r2SCAN+rVV10 predicts that monoclinic AuNa2Sb2 (C2/m) has a mean Bader basin volume (Na) of 10.0 Å³, a mean Bader basin volume (Au) of 31.2 Å³ and a mean Bader basin volume (Sb) of 38.7 Å³.

r²SCAN predicts that tetragonal CoLaRhSi2 (I-4m2) has a mean Bader basin volume (La) of 20.2 Å³, a mean Bader basin volume (Co) of 14.0 Å³, a mean Bader basin volume (Rh) of 19.6 Å³ and a mean Bader basin volume (Si) of 15.8 Å³.

r²SCAN gives monoclinic ErO2TeY (P2_1/m) a mean Bader basin volume (Er) of 14.4 Å³, a mean Bader basin volume (Y) of 13.9 Å³, a mean Bader basin volume (O) of 13.9 Å³ and a mean Bader basin volume (Te) of 43.9 Å³.

r²SCAN gives hexagonal B4VZr (P6/mmm) a mean Bader basin volume (Zr) of 11.6 Å³, a mean Bader basin volume (V) of 8.2 Å³ and a mean Bader basin volume (B) of 8.5 Å³.